formula; functional; remark; result
amorphous Co84B8Ta4Zr4; r2SCAN meta-GGA; a learned potential made the glass; "harmonic vibrational heat capacity per unit mass at 100 K 0.213 kJ/(kg K); harmonic vibrational heat capacity per unit mass at 150 K 0.288 kJ/(kg K); harmonic vibrational heat capacity per unit mass at 200 K 0.329 kJ/(kg K); harmonic vibrational heat capacity per unit mass at 250 K 0.352 kJ/(kg K); harmonic vibrational heat capacity per unit mass at 300 K 0.367 kJ/(kg K); harmonic vibrational heat capacity per unit mass at 400 K 0.383 kJ/(kg K)"
Nb₀.₃₉Hf₀.₃₃Zr₀.₂₈O₂.₂ glass; r²SCAN+rVV10; "a learned potential made the glass; this method failed its lab check; its conductivities tend to be low"; "thermal conductivity (Allen-Feldman, 300 K) 0.864 W/mK; heat diffusivity at 300 K 0.359 mm²/s"